Calculated properties

1. monoclinic Ca$_{2}$YTaO$_{6}$ [P2$_{1}$/c, No. 14]: HSE06 computed minimum direct energy gap 5.77 eV, calculated density 5.67 g/cm³, energy relative to competing phases 3 meV atom⁻¹
2. alpha-Sr$_{2}$VO$_{4}$ [I4/mmm, No. 139]: r2SCAN (remark: the magnetic order is undecided) site magnetic moment (max.) 0.79 Bohr magnetons, J$_{s}$ 0.13 T, modulus of the electron spin polarization P(E$_{F}$) 99 %, energy gain of the FM state over the most stable alternative spin configuration 0.0 meV per magnetic atom